When Ga1 Mn1 Rh2 [Fm-3m] (uniaxially strained by +1.5% along [001], zero transverse strain) is calculated with LDA+SOC, the density of electronic states g(E) within roughly 0.2 eV on either side of the Fermi level is 0.636 states/eV per atom, the maximum local spin moment is 3.308 Bohr magnetons and the max. abs. orbital moment on a single atom is 0.038 Bohr magnetons.
We ran DFT-PBEsol on Co5 Ni2 [C2/m] and found that its density of electronic states g(E) within roughly 0.2 eV on either side of the Fermi level is 1.002 states/eV per atom, its DOS spin polarization near EF is -69.95 % and its maximum local spin moment is 1.628 Bohr magnetons.